Ca₂ZnAsN (space group P2₁/m, No. 11)
functional: r²SCAN
√⟨u_a²⟩ of Ca at 298 K: 0.094 Å
rms vibrational amplitude of Ca in the b direction at 298 K: 0.090 Å
u_rms of Ca along c at 298 K: 0.089 Å
√⟨u_a²⟩ of Zn at 298 K: 0.081 Å
rms vibrational amplitude of Zn in the b direction at 298 K: 0.090 Å
u_rms of Zn along c at 298 K: 0.109 Å

Na₂AgAs (space group Cmcm, No. 63)
functional: r²SCAN
√⟨u_a²⟩ of As at 298 K: 0.130 Å
rms vibrational amplitude of As in the b direction at 298 K: 0.100 Å
u_rms of As along c at 298 K: 0.117 Å

Nd₃Si₂S₈I (space group C2/c, No. 15)
functional: r²SCAN
√⟨u_a²⟩ of S at 298 K: 0.100 Å
rms vibrational amplitude of S in the b direction at 298 K: 0.100 Å
u_rms of S along c at 298 K: 0.101 Å
√⟨u_a²⟩ of I at 298 K: 0.109 Å
rms vibrational amplitude of I in the b direction at 298 K: 0.101 Å
u_rms of I along c at 298 K: 0.187 Å

Mg₁₄CoMnO₁₆ (space group P4/mmm, No. 123)
functional: r2SCAN+U
u_rms of Mg along c at 298 K: 0.065 Å
rms vibrational amplitude of magnesium in a direction perpendicular to c at 298 K: 0.064 Å
u_rms of Co along c at 298 K: 0.059 Å
rms vibrational amplitude of cobalt in a direction perpendicular to c at 298 K: 0.061 Å
u_rms of Mn along c at 298 K: 0.059 Å
rms vibrational amplitude of manganese in a direction perpendicular to c at 298 K: 0.064 Å

MgZnTe2 (space group P3m1)
functional: r2SCAN+rVV10
u_rms of Mg along c at 298 K: 0.131 Å
rms vibrational amplitude of magnesium in a direction perpendicular to c at 298 K: 0.140 Å
u_rms of Zn along c at 298 K: 0.134 Å
rms vibrational amplitude of zinc in a direction perpendicular to c at 298 K: 0.132 Å
u_rms of Te along c at 298 K: 0.115 Å
rms vibrational amplitude of tellurium in a direction perpendicular to c at 298 K: 0.121 Å

BaAsF₅ (space group P1̄, No. 2)
functional: r²SCAN
√⟨u_a²⟩ of F at 298 K: 0.147 Å
rms vibrational amplitude of F in the b direction at 298 K: 0.157 Å
u_rms of F along c at 298 K: 0.149 Å

RhSbS4 (space group C2/m)
functional: r2SCAN+rVV10
√⟨u_a²⟩ of Rh at 298 K: 0.081 Å
rms vibrational amplitude of Rh in the b direction at 298 K: 0.060 Å
u_rms of Rh along c at 298 K: 0.061 Å
√⟨u_a²⟩ of Sb at 298 K: 0.103 Å
rms vibrational amplitude of Sb in the b direction at 298 K: 0.067 Å
u_rms of Sb along c at 298 K: 0.068 Å

PuH2CP2O6 (space group C2/m)
functional: r²SCAN
√⟨u_a²⟩ of Pu at 298 K: 0.075 Å
rms vibrational amplitude of Pu in the b direction at 298 K: 0.071 Å
u_rms of Pu along c at 298 K: 0.071 Å
√⟨u_a²⟩ of H at 298 K: 0.178 Å
rms vibrational amplitude of H in the b direction at 298 K: 0.151 Å
u_rms of H along c at 298 K: 0.163 Å

Sc₂AlMoO₆ (space group R3, No. 146)
functional: r2SCAN+U
u_rms of O along c at 298 K: 0.072 Å
rms vibrational amplitude of oxygen in a direction perpendicular to c at 298 K: 0.067 Å

K₂Te₂O₅ (space group P2₁/c, No. 14)
functional: r²SCAN
√⟨u_a²⟩ of O at 298 K: 0.128 Å
rms vibrational amplitude of O in the b direction at 298 K: 0.135 Å
u_rms of O along c at 298 K: 0.124 Å

Ba₂CaMgAl₂F₁₄ (space group C2/c, No. 15)
functional: r²SCAN
√⟨u_a²⟩ of F at 298 K: 0.105 Å
rms vibrational amplitude of F in the b direction at 298 K: 0.105 Å
u_rms of F along c at 298 K: 0.106 Å

Sr₂CoSi₂O₇ (space group P4̄2₁m, No. 113)
functional: r2SCAN+U
u_rms of Sr along c at 298 K: 0.085 Å
rms vibrational amplitude of strontium in a direction perpendicular to c at 298 K: 0.091 Å
u_rms of Co along c at 298 K: 0.089 Å
rms vibrational amplitude of cobalt in a direction perpendicular to c at 298 K: 0.077 Å
u_rms of Si along c at 298 K: 0.069 Å
rms vibrational amplitude of silicon in a direction perpendicular to c at 298 K: 0.074 Å